First-principles data

tetragonal Cs2TaAt6 (space group I4/mmm) was studied in r²SCAN+rVV10, where its cell volume equals 815.9 Å³, its number of formula units Z equals 2 and its volume per atom equals 45.33 Å³.